[r2SCAN+rVV10] non-crystalline germanium-arsenic-tellurium-sulfur (36 at.% Ge, 21 at.% As, 27 at.% Te and 16 at.% S) (remark: a learned potential made the glass): density (d) = 4.845 g/cm3, Young's modulus = 30.828 GPa, mean coordination number (MCN) = 2.940, bond length averaged over all bonds = 2.516 Å, energy of formation ΔE_f = -0.003 eV/atom